1. FeAl6Si2 in P-62m: DFT-r2SCAN mean atomic volume 15.2 Å³ per atom
2. Y3Ga3Al in C2/m: DFT-r2SCAN orbital-resolved DOS at E_F for Y 4d (eV⁻¹ per Y atom) 0.61, orbital-resolved DOS at E_F for Ga 4s (eV⁻¹ per Ga atom) 0.017, orbital-resolved DOS at E_F for Ga 4p (eV⁻¹ per Ga atom) 0.20, orbital-resolved DOS at E_F for Al 3p (eV⁻¹ per Al atom) 0.15
3. MgHfCo2 in Fm-3m: PET-OMat-S (machine-learned potential) E_f -0.23 eV atom⁻¹
4. Ti2O(PO4)2 in P-1, Ga_Ti, lattice site 2i, frac. coords [0.14, 0.38, 0.31]: DFT-HSE06 (remark: further charges may be stable) E(0/-) - E_VBM 1.29 eV, E_CBM - E(0/-) 3.51 eV
5. R-3m Bi(01-12) on P63/mmc Hf(0001): r²SCAN+rVV10 ideal work of separation (W_sep) 2.48 J/m2, shortest nearest-neighbour distance across the interface 3.03 Å, contact potential difference V_CPD -0.52 eV
6. CuHg2AlS4 in I-4, Mg_Al, defect formation energy minimized over growth conditions: r²SCAN with HSE06 band edges formation energy in the +1 charge state with the Fermi level at the valence band maximum 1.38 eV, formation energy in the 0 charge state with the Fermi level at the valence band maximum 1.16 eV, formation energy in the -1 charge state with the Fermi level at the valence band maximum 1.24 eV
7. LaOTeSe2 in P4/nmm: DFT-r2SCAN rms vibrational amplitude of selenium in the c direction at 298 K 0.102 Å, rms displacement of Se perpendicular to c at 298 K 0.112 Å
8. ordered Mg0.25Zn0.75O in Cm: r²SCAN+rVV10 lattice thermal conductivity κ_a at 300 K from r2SCAN BTE calculations 26.47 W/(m·K), κ_L along b at 300 K (r2SCAN, phonon BTE) 31.41 W/(m·K), κ_L along c at 300 K (r2SCAN-BTE) 25.63 W/(m·K), phonon mean free path at 50% cumulative lattice thermal conductivity at 300 K (BTE, r2SCAN) 99.0 nm, lattice contribution to the thermal conductivity at 300 K (directional average, single isotope per element, r2SCAN + BTE) 30.21 W/(m·K), four-phonon contribution to the total scattering rate of heat-carrying phonons at 300 K (BTE, r2SCAN) 8.8 %
9. silica(101) [I-42d] on top of carbon(111) [Fd-3m]: r²SCAN+rVV10 with HSE06 band edges valence-band offset (SiO2 minus C) -3.18 eV, conduction-band offset (SiO2 minus C) -0.653 eV
10. Hf2MoCr3 in R-3m: DFT-r2SCAN electric field gradient (EFG) V_zz at hafnium nuclei 3.01 ×10²¹ V/m², η of the EFG at Hf 0.34, magnitude of the Hf quadrupole coupling constant 245 MHz, highest Hf NQR frequency 52.0 MHz, electric field gradient (EFG) V_zz at molybdenum nuclei 4.34 ×10²¹ V/m², η of the EFG at Mo 0.48
11. Mg5CdO6 in C2/m, Co on Mg's site, site 2a at 0 0 0: r²SCAN with HSE06 band edges E(2+/+) - E_VBM 0.65 eV, E_CBM - E(2+/+) 3.90 eV, E(+/0) - E_VBM 1.85 eV, E_CBM - E(+/0) 2.70 eV, E(0/-) - E_VBM 4.22 eV
12. MgGa2SiN4 in I-42m: PET-OMAD-S+D3(BJ) (machine-learned potential) mean atomic volume 10.8 Å³ per atom